Calculated properties

r²SCAN+rVV10 predicts that F-43m CdTe(111)B on Fm-3m Li2O(111) has a W_sep of 0.53 J m-2, a minimum interfacial distance of 2.14 angstrom and an interfacial dipole energy of 1.06 eV.